Calculated properties

Task: estimate the DFT-r2SCAN result for Ba2AmOsO6 in Fm-3m.
Answer: solar-weighted absorptance of an optically thick sample 80 %, light transmittance τ_v of a 10 nm layer 87 % and average interband ε₂ between 800 and 2500 nm 5.2

Q: What does DFT-r2SCAN give for Cu2SnSeS2 in Cmc2_1?
A: The solar-weighted absorptance of an optically thick sample is 68 %, the light transmittance τ_v of a 10 nm layer is 49 %, the energy width ΔE of the hyperbolic window is 0.00 eV and the average interband ε₂ between 800 and 2500 nm is 5.8.